DFT results

At the HSE06 level, Be$_{2}$BrCl$_{3}$ (Cm, #8) shows a calculated direct band gap of 7.46 eV and a calculated band gap including spin-orbit coupling of 7.32 eV.
At the HSE06 level, C$_{22}$H$_{26}$O$_{6}$S (Amm2, #38) shows a calculated direct band gap of 3.95 eV and a calculated band gap including spin-orbit coupling of 3.82 eV.